Simulation summary

Within HSE06 with r2SCAN's spin-orbit shift, the MgAl<sub>2</sub>Se<sub>4</sub>/MoTe<sub>2</sub> vdW heterojunction is found to have a theoretical band gap E<sub>g</sub> of MoTe<sub>2</sub> of 1.367 eV and a theoretical band gap E<sub>g</sub> of MgAl<sub>2</sub>Se<sub>4</sub> of 2.101 eV.
Within HSE06 with r2SCAN's spin-orbit shift, MoO3 on BiTeI (remark: unreliable, as it has next to no gap) is found to have a theoretical band gap E<sub>g</sub> of BiTeI of 1.17 eV and a theoretical band gap E<sub>g</sub> of MoO<sub>3</sub> of 3.04 eV.
the Bi<sub>2</sub>Te<sub>2</sub>S/SnS<sub>2</sub> vdW heterojunction was studied in HSE06 with r2SCAN's spin-orbit shift, where its theoretical band gap E<sub>g</sub> of SnS<sub>2</sub> equals 2.46 eV.
the Bi<sub>2</sub>Se<sub>3</sub>/WSe<sub>2</sub> vdW heterojunction was studied in HSE06 with r2SCAN's spin-orbit shift (remark: unreliable, as it has next to no gap), where its theoretical band gap E<sub>g</sub> of WSe<sub>2</sub> equals 1.72 eV.